First-principles data

Formula & Symmetry & System & Functional & Result & observed \\
\hline
In$_4$Mg & C2 & - & DFT-r2SCAN & Drude plasma energy ħΩ_p 6.25 eV; root-mean-square Fermi velocity 9.56 ×10⁵ m/s; bulk resistivity × electron mean free path 12.7 ×10⁻¹⁶ Ω m²; min. plasma freq. 5.63 eV; maximum Drude plasma frequency 6.85 eV; resistivity × MFP along the best axis 11.0 ×10⁻¹⁶ Ω m² & - \\
AgPd$_5$ & Cmmm & - & DFT-r2SCAN & reflectance (λ = 450 nm) 62 %; reflectance (λ = 550 nm) 66 %; reflectance (λ = 633 nm) 69 %; reflectance (λ = 650 nm) 70 % & - \\
Cu$_3$Ge$_5$K$_2$O$_{14}$ & P-1 & - & r2SCAN+U+rVV10 & largest atomic magnetic moment 0.71 μ_B; net magnetization 0.00 T; energy change from FM to the most stable non-FM ordering -2 meV per magnetic atom & - \\
AsSb$_3$Se$_6$ & P2$_1$/m & - & DFT-HSE06 & calculated minimum direct band gap 0.56 eV; calculated fundamental gap including spin–orbit effects 0.37 eV; calculated smallest direct gap including spin–orbit coupling (SOC) 0.54 eV & - \\
Cr$_2$GaO$_8$Rb & C2/m & gallium self-interstitial (Ga$_{\mathrm{i}}$) & r2SCAN with HSE06 band edges & ZPL (h⁺ capture at q = +1) 2.56 eV; relaxation energy E$_{rel}$ (hole capture, initial charge +1) 1.88 eV; average vibrational quantum for hole capture by a center of charge +1 27 meV; lower-bound Huang-Rhys factor for capture of a hole by the defect with charge +1 70.6 & - \\
Ag$_2$CdS$_3$SiTe & Cm & antisite silicon on the sulfur sublattice (Si$_{\mathrm{S}}$) & r2SCAN, against HSE06's band edges & acceptor ionization energy 1.50 eV; energy separation between the deepest defect level and the nearest band edge 0.00 eV & - \\
Mo2Te3Se & P3m1 & at 600 K & r2SCAN+rVV10 & frequency at which the normalised accumulated lattice thermal conductivity for 100 nm crystallites reaches 50% 64 cm-1; frequency at which the normalised accumulated lattice thermal conductivity for 100 nm crystallites reaches 90% 110 cm-1 & - \\
Nb2Al & P42/mnm & - & DFT-r2SCAN & rigidity modulus 89.3 GPa; Young's modulus E 227 GPa; Poisson's ratio 0.27; theoretical density 6.89 g/cm3; B 167 GPa; universal elastic anisotropy (A$_U$) 0.03 & density 6.9 g/cm³ \\